Q: What does r²SCAN+rVV10 with HSE06 band edges give for a tetragonal TaAs(103)/orthorhombic Sb$_2$Se$_3$(101) Schottky contact (remark: this method failed a lab check: a barrier's change between two metals on one substrate)?
A: The n-type barrier height is 0.280 eV and the p-type barrier height is 1.06 eV.

Q: What does r²SCAN+rVV10 give for Ca4CoCuAg2N2 [No. 139]?
A: The magnetic moment is 0.15 Bohr magnetons per atom.

Task: estimate the r²SCAN+rVV10 result for Ba2ScHfSe6 [Fm-3m].
Answer: minimum Hf–Se interatomic distance 2.60 Å, minimum Sc–Se interatomic distance 2.60 Å and minimum Ba–Se interatomic distance 3.68 Å

Task: estimate the DFT (PBEsol) result for HgCd$_3$S$_3$Se [Amm2].
Answer: heat of formation -0.51 eV/atom

Task: estimate the r²SCAN+U result for Pt$_3$NiK$_2$O$_6$ [R$\bar{3}$m].
Answer: minimum Pt–O interatomic distance 2.01 Å, minimum Ni–O interatomic distance 2.08 Å and minimum K–O interatomic distance 2.68 Å

Q: What does r2SCAN meta-GGA give for Mn2CoGe [Imm2] (remark: without LO-TO splitting)?
A: The maximum zone-center phonon frequency (no LO-TO splitting) is 272 cm⁻¹.

Q: What does rev-vdW-DF2 give for Li2ZrI6 [R-3] (remark: doubtful)?
A: The m$_e$* is 1.52 m_0.

Task: estimate the r2SCAN meta-GGA result for Ga$_2$IrZr [Cmcm].
Answer: elastic stiffness C44 69.7 GPa, elastic stiffness C55 107 GPa and elastic stiffness C66 47.4 GPa

Task: estimate the HSE06 hybrid DFT result for $\mathrm{Bi_{Zr}}$ in glassy Zr$_{16.67}$Si$_{16.67}$O$_{66.67}$ (⟨…⟩ over sites) (remark: this method failed its lab check; a learned potential made the glass).
Answer: (+1/0) charge transition level above the VBM 1.53 eV, donor ionization energy (+1/0) 4.04 eV, acceptor ionization energy (0/-1) 1.30 eV, (0/-1) charge transition level below the CBM 4.27 eV, (-1/-2) charge transition level above the VBM 5.03 eV and (-1/-2) charge transition level below the CBM 0.54 eV

Q: What does r²SCAN+rVV10 give for Tl2Cr2TeSe6 [C2/m]?
A: The average partial charge on thallium by Bader partitioning is 0.57 e, the average partial charge on chromium by Bader partitioning is 1.26 e, the average partial charge on tellurium by Bader partitioning is 0.93 e and the average partial charge on selenium by Bader partitioning is -0.77 e.

Q: What does r2SCAN meta-GGA give for SnPbMg$_2$K$_4$ [Amm2]?
A: The energy above hull (E$_{hull}$) is 0.0 meV atom⁻¹, the cohesive energy of the solid is 1.86 eV/atom, the mass density is 2.79 g/cc and the formation enthalpy with spin-orbit coupling is -0.253 eV/atom.

Task: estimate the r²SCAN with HSE06's shift result for amorphous Ge41Te59 (remark: a learned potential made the glass).
Answer: refractive index (1550 nm) 4.578

Q: What does r²SCAN with independent particles and HSE06's gap, at long wavelengths give for titania (TiO$_2$) [Pbcn] (gap: HSE06, wavelength: 405, thickness: 500)?
A: The static refractive index in the independent-particle approximation is 2.43 and the long-wavelength birefringence in the independent-particle approximation is 0.102.
Measurements on TiO2 (phase not stated) find a refractive index of 2.45 (at 4300 nm). Measurements on TiO2 (rutile, P42/mnm) find a size of the birefringence of 0.287 (at 589 nm).

Task: estimate the anisotropic Eliashberg theory in r²SCAN result for SrCu2Si [R-3m].
Answer: anisotropic Eliashberg T$_c$ (r2SCAN) 0.0 K

Task: estimate the r2SCAN meta-GGA result for C15 CaPd2 [Fd-3m].
Answer: bulk modulus 105 GPa

Q: What does r2SCAN meta-GGA give for Sr2HfSnO6 [Fm-3m]?
A: The number of electrons in occupied 2p states per O atom is 5.1 and the centre of gravity of the occupied O 2p states with respect to the top of the valence band is -1.90 eV.

Q: What does r²SCAN+SOC give for Sc2VFe3 [P63/mmc]?
A: The scandium orbital moment m$_{orb}$ for S ∥ c is -0.003 Bohr magnetons, the vanadium orbital moment m$_{orb}$ for S ∥ c is -0.016 Bohr magnetons and the orbital magnetic moment of vanadium with spins along the a axis is -0.025 Bohr magnetons.

Q: What does HSE06+SOC give for electrons in alpha-Ga4GeO8 [C2/m]?
A: The 900 K Seebeck coefficient when doped to 1e+18 carriers per cubic centimeter is -479 μV/K, the 900 K Seebeck coefficient when doped to 1e+19 carriers per cubic centimeter is -284 μV/K and the 900 K Seebeck coefficient when doped to 1e+20 carriers per cubic centimeter is -115 μV/K.

Q: What does r2SCAN meta-GGA give for CeNi$_{4}$PdH$_{7}$ [F-43m, No. 216]?
A: The L* is 75, the CIE a* is 3, the yellowness (b*) is 14 and the metric chroma C*$_{ab}$ is 14.

Task: estimate the r²SCAN+U result for VCoO$_4$ [C2/m] (300 K).
Answer: wavenumber below which vibrational modes carry 50% of the heat current 94 cm⁻¹ and wavenumber below which vibrational modes carry 90% of the heat current 273 cm⁻¹

Q: What does r2SCAN meta-GGA give for NiCo$_4$Sc$_5$ [P4/mmm]?
A: The heat of formation is -0.34 eV/atom.

Q: What does r2SCAN meta-GGA give for L21 AlPd$_2$Sc?
A: The elastic stiffness C11 is 183 GPa, the elastic stiffness C12 is 123 GPa and the elastic stiffness C44 is 55.9 GPa.

Q: What does PET-OMat-S (machine-learned potential) give for the Mo$_4$W$_2$Nb (100) surface [Fmmm] (6.3 Å thick layer)?
A: The E$_{surf}$ is 3.25 J m⁻².

Q: What does r²SCAN+rVV10 give for PuHCl$_4$ [P$\bar{1}$]?
A: The m$_e$* is 33.00 m_0.

Q: What does HSE06 hybrid DFT give for Sn$_2$ScLiO$_6$ [R3] (-1.2% [0001] uniaxial strain)?
A: The atomic volume is 11.4 Å³/atom.

Q: What does r2SCAN meta-GGA give for Sn$_3$Pt$_2$Ca$_2$ [C2/m]?
A: The worst-axis ρ$_{0λ}$ is 21.3 ×10⁻¹⁶ Ω m².

Task: estimate the r2SCAN meta-GGA result for PtPd$_2$As [Cmcm].
Answer: average atomic basin volume of palladium from Bader analysis 15.2 Å³, average atomic basin volume of platinum from Bader analysis 18.7 Å³ and average atomic basin volume of arsenic from Bader analysis 13.1 Å³

Task: estimate the PBEsol+SOC result for GaMn$_2$Ta [P4/mmm] (under biaxial strain of +2.4% in the (001) plane).
Answer: calculated VBM–CBM gap 0.00 eV

Q: What does r²SCAN+U give for CoCaBaF$_6$ [P$\bar{3}$1c]?
A: The EFG V$_{zz}$ (F) is 4.40 ×10²¹ V/m² and the fluorine electric field gradient (EFG) asymmetry parameter is 0.32.

Q: What does r²SCAN+rVV10 give for IrNi$_2$Se$_6$ [C2/m]?
A: The interband imaginary permittivity ε″ at 3 eV is 9.1 and the interband imaginary permittivity ε″ at 5 eV is 4.5.

Task: estimate the r²SCAN+rVV10 result for USr$_2$KSe$_5$ [Immm].
Answer: energy above hull (E$_{hull}$) 115 meV atom⁻¹, cohesive energy of the solid 4.46 eV/atom, mass density 4.72 g/cc and formation enthalpy with spin-orbit coupling -1.770 eV/atom

Q: What does PET-MAD-S 1.6 (machine-learned potential) give for Mo2O3 [R-3c] (+1.5% uniaxial strain along [11-20])?
A: The softest optical mode frequency at q = 0 (negative if unstable) is 198.8 cm⁻¹.